When KEuGeS₄ [P2₁] is calculated with r2SCAN+rVV10, the log moment slope with log volume is 0.01 and the hydrostatic bulk modulus is 23.2 GPa.
We ran DFT (r2SCAN) on Zr₄Co₃Ir [Pmmm] and found that its log moment slope with log volume is 1.42 and its hydrostatic bulk modulus is 151 GPa.
We ran DFT (r2SCAN) on tennantite (Cu₁₂As₄S₁₃) and found that its log moment slope with log volume is 1.45 and its hydrostatic bulk modulus is 71.5 GPa.
We ran DFT (r2SCAN) on MnFe3Al [P21/c] and found that its log moment slope with log volume is 0.80 and its hydrostatic bulk modulus is 124 GPa.
We ran DFT (r2SCAN) on Fe₇Al [Fm-3m] and found that its log moment slope with log volume is 0.48 and its hydrostatic bulk modulus is 165 GPa.
When CaFe2Ga [Pmma] is calculated with DFT (r2SCAN), the log moment slope with log volume is 0.68 and the hydrostatic bulk modulus is 55.7 GPa.
We ran DFT (r2SCAN) on Sc₁₀In₃Te₃ [P-62m] and found that its log moment slope with log volume is 0.96 and its hydrostatic bulk modulus is 72.3 GPa.
We ran DFT (r2SCAN) on HfFe₄Al₈ [I4/mmm] and found that its log moment slope with log volume is 1.72 and its hydrostatic bulk modulus is 131 GPa.
We ran DFT (r2SCAN) on Mn₈N [I4/mmm] and found that its log moment slope with log volume is 0.67 and its hydrostatic bulk modulus is 86.9 GPa.
We ran DFT (r2SCAN) on Sc8MnZn2 [C2/m] and found that its log moment slope with log volume is 1.03 and its hydrostatic bulk modulus is 62.1 GPa.
When Sr₃Mo₂O₇ [Immm] is calculated with r2SCAN+U, the log moment slope with log volume is 0.62 and the hydrostatic bulk modulus is 154 GPa.
We ran DFT (r2SCAN) on Ba₂EuReO₆ [Fm-3m] and found that its log moment slope with log volume is 0.03.
We ran DFT (r2SCAN) on Mg₂MnNbN₄ [P2/m] and found that its log moment slope with log volume is 0.98 and its hydrostatic bulk modulus is 182 GPa.
We ran DFT (r2SCAN) on RhPd5Pt4 [C2/m] and found that its log moment slope with log volume is 4.95 and its hydrostatic bulk modulus is 212 GPa.
When Mn₄N₃ [I4/mmm] is calculated with DFT (r2SCAN), the log moment slope with log volume is 0.82 and the hydrostatic bulk modulus is 143 GPa.
When Hf₂Fe₅GaB₂ [Pbam] is calculated with DFT (r2SCAN), the log moment slope with log volume is 2.54 and the hydrostatic bulk modulus is 159 GPa.
When Fe₃Ni₅ [Cmmm] is calculated with DFT (r2SCAN), the log moment slope with log volume is 0.40 and the hydrostatic bulk modulus is 205 GPa.
When ZrCrAl5 [P4/mmm] is calculated with DFT (r2SCAN), the log moment slope with log volume is 1.44 and the hydrostatic bulk modulus is 96.7 GPa.
When ScFe₂Pd₉ [P4/mmm] is calculated with DFT (r2SCAN), the log moment slope with log volume is 0.16 and the hydrostatic bulk modulus is 176 GPa.
We ran r2SCAN+U on CaNiP₄O₁₂ [C2/c] and found that its log moment slope with log volume is -0.02 and its hydrostatic bulk modulus is 53.6 GPa.
We ran DFT (r2SCAN) on Ti2Co2Pt2ZnAl [P-4m2] and found that its log moment slope with log volume is 0.71 and its hydrostatic bulk modulus is 187 GPa.
When YCoRu [Imma] is calculated with DFT (r2SCAN), the log moment slope with log volume is 1.28 and the hydrostatic bulk modulus is 132 GPa.
We ran DFT (r2SCAN) on CoPd4Ag [P4/mmm] and found that its log moment slope with log volume is -0.47 and its hydrostatic bulk modulus is 155 GPa.
When Co₃NiRh₄ [I4/mmm] is calculated with DFT (r2SCAN), the log moment slope with log volume is 0.57 and the hydrostatic bulk modulus is 222 GPa.
When VFe₂B₄ [Immm] is calculated with DFT (r2SCAN), the log moment slope with log volume is 2.24 and the hydrostatic bulk modulus is 241 GPa.
When Ni₉RhPt₂ [P4/mmm] is calculated with DFT (r2SCAN), the log moment slope with log volume is 0.64 and the hydrostatic bulk modulus is 225 GPa.
When Pd₄PtAu [P4/mmm] is calculated with DFT (r2SCAN), the log moment slope with log volume is 1.83 and the hydrostatic bulk modulus is 190 GPa.
We ran DFT (r2SCAN) on Ti4CoPd [P4/mmm] and found that its log moment slope with log volume is 2.17 and its hydrostatic bulk modulus is 146 GPa.
When Sc₄RuZn [P4/mmm] is calculated with DFT (r2SCAN), the log moment slope with log volume is -3.45 and the hydrostatic bulk modulus is 74.9 GPa.
We ran DFT (r2SCAN) on La₁₂ZnSn₃ [P4/mmm] and found that its log moment slope with log volume is 11.6 and its hydrostatic bulk modulus is 40.4 GPa.
We ran DFT (r2SCAN) on MgTi4Pt5 [P4/mmm] and found that its log moment slope with log volume is 0.54 and its hydrostatic bulk modulus is 189 GPa.
We ran DFT (r2SCAN) on La2MgIn [P4/mmm] and found that its log moment slope with log volume is 1.57 and its hydrostatic bulk modulus is 42.5 GPa.